First-principles data

SrBiAlS4 (No. 11)
functional: r²SCAN+rVV10
remark: has imaginary modes; without LO-TO splitting
highest optical phonon frequency at Γ: 490 1/cm

fluorite-type NiSi2, +1.2% biaxial strain in the (111) plane
functional: GFN1-xTB (tight binding)
remark: without LO-TO splitting
highest optical phonon frequency at Γ: 197 1/cm

Sr2MgN6C6O6 (No. 148)
functional: HSE
remark: without LO-TO splitting
highest optical phonon frequency at Γ: 1613 1/cm

Li2CaSe2 (No. 164)
functional: PET-OMat-S (machine-learned potential)
remark: without LO-TO splitting
highest optical phonon frequency at Γ: 344 1/cm

GdY3V4O16 (C222)
functional: r²SCAN
remark: without LO-TO splitting
highest optical phonon frequency at Γ: 916 1/cm

Ag2ZnI4 (I-4)
functional: HSE
remark: without LO-TO splitting
highest optical phonon frequency at Γ: 172 1/cm

Cu3Ag (No. 139), on the lattice of Cu3In
functional: PET-MAD-S 1.6 (machine-learned potential)
remark: without LO-TO splitting
highest optical phonon frequency at Γ: 186 1/cm

BaCaTi2O6 (No. 38)
functional: r²SCAN
remark: without LO-TO splitting
highest optical phonon frequency at Γ: 805 1/cm

InAl3N2As2 (No. 156), +3.6% shear strain between [1-100] and [11-20]
functional: MACE-MPA-0 (machine-learned potential)
remark: without LO-TO splitting
highest optical phonon frequency at Γ: 660 1/cm

C16H22O8 (No. 2)
functional: HSE06+D3(BJ)
remark: doubtful: the cell isn't fully relaxed; without LO-TO splitting
highest optical phonon frequency at Γ: 3195 1/cm

Mg3Pb3Se5Te (No. 156), on the lattice of Mg3Cd3Se5Te
functional: GGA-PBEsol
remark: without LO-TO splitting
highest optical phonon frequency at Γ: 328 1/cm

CsCu2Sc3Te6 (C2/m)
functional: r²SCAN+rVV10
remark: without LO-TO splitting
highest optical phonon frequency at Γ: 256 1/cm

Au2AgSn (No. 160)
functional: HSE
remark: without LO-TO splitting
highest optical phonon frequency at Γ: 145 1/cm

Ti2Ni3Al (No. 123), on the lattice of Ti2Ru3Al
functional: HISS
remark: without LO-TO splitting
highest optical phonon frequency at Γ: 278 1/cm

In2BiSbS6 (No. 31), +0.75% biaxial strain in the (100) plane
functional: GGA-PBEsol
remark: without LO-TO splitting
highest optical phonon frequency at Γ: 308 1/cm

CsRbSrTe2O8 (No. 160)
functional: r²SCAN+D3(BJ)
remark: without LO-TO splitting
highest optical phonon frequency at Γ: 850 1/cm

Ga2O3 (No. 148), at 3 GPa
functional: GGA-PBEsol
remark: without LO-TO splitting
highest optical phonon frequency at Γ: 680 1/cm
experimental value: Ga2O3 (β, C2/m) at ambient pressure: highest zone-centre phonon 772 cm⁻¹ (298 K, Ag(10), highest Raman-active mode)

VWRhPt (No. 47)
functional: HSE12
remark: without LO-TO splitting
highest optical phonon frequency at Γ: 250 1/cm

Hf2FeCu (No. 225)
functional: r²SCAN
remark: without LO-TO splitting
highest optical phonon frequency at Γ: 173 1/cm

ZnGeAsP (No. 24)
functional: HSEsol
remark: without LO-TO splitting
highest optical phonon frequency at Γ: 380 1/cm

La2Ni2AlSi (No. 99)
functional: PET-OMat-S (machine-learned potential)
remark: without LO-TO splitting
highest optical phonon frequency at Γ: 302 1/cm

BaSnF6 (No. 166)
functional: r²SCAN
remark: has imaginary modes; without LO-TO splitting
highest optical phonon frequency at Γ: 585 1/cm

ordered Ba0.75Ca0.25F2 (No. 139)
functional: r²SCAN
remark: without LO-TO splitting
highest optical phonon frequency at Γ: 337 1/cm

MnCr2O4 (Fd-3m)
functional: PBEsol+U
remark: without LO-TO splitting
highest optical phonon frequency at Γ: 666 1/cm

BaAs3 (No. 12)
functional: PET-MAD-S 1.6 (machine-learned potential)
remark: without LO-TO splitting
highest optical phonon frequency at Γ: 240 1/cm

WRhAl (P3112)
functional: HSE
remark: without LO-TO splitting
highest optical phonon frequency at Γ: 360 1/cm

TaTiN2 (No. 26)
functional: PET-OMAD-S (machine-learned potential)
remark: without LO-TO splitting
highest optical phonon frequency at Γ: 598 1/cm

C4H8Li2O8 (No. 2)
functional: r²SCAN+rVV10
remark: without LO-TO splitting
highest optical phonon frequency at Γ: 3414 1/cm

Co3Si2 (No. 166)
functional: MACE-MPA-0 (machine-learned potential)
remark: without LO-TO splitting
highest optical phonon frequency at Γ: 417 1/cm

ordered Ga0.2Al0.8P (No. 82), +0.5% biaxial strain in the (110) plane
functional: GGA-PBEsol
remark: without LO-TO splitting
highest optical phonon frequency at Γ: 433 1/cm

Al3PAsSb (No. 20)
functional: PET-OMat-S+D3(BJ) (machine-learned potential)
remark: without LO-TO splitting
highest optical phonon frequency at Γ: 426 1/cm

MnIr2Al3 (No. 123)
functional: HSE
remark: doubtful: it relaxed to a cell whose proportions differ from the given one's by over 8%; without LO-TO splitting
highest optical phonon frequency at Γ: 431 1/cm